Calculated properties

Within DFT-r2SCAN, MoNiGe2 [P4mm] (on the lattice of MoNiCu2) is found to have a Fermi-surface average of v_F of 4.251 10⁵ m/s, an intraband plasma frequency ω_p (isotropic average) of 5.682 eV, an ab-plane unscreened plasma frequency of 6.517 eV, an ω_p ∥ c of 3.450 eV, a bulk resistivity × MFP, directional mean of 9.201 10⁻¹⁶ Ω m² and a resistivity–mean free path product in the basal plane of 7.216 10⁻¹⁶ Ω m². Within r²SCAN+D3(BJ)-ATM, SrAgSn [P-6m2] (remark: doubtful) is found to have a Fermi-surface average of v_F of 8.773 10⁵ m/s. CaPtLi2 [P4/mmm] was studied in BLYP (remark: doubtful), where its Fermi-surface average of v_F equals 5.023 10⁵ m/s. YPd [Cmcm] was studied in rev-vdW-DF2 (remark: doubtful), where its Fermi-surface average of v_F equals 4.603 10⁵ m/s.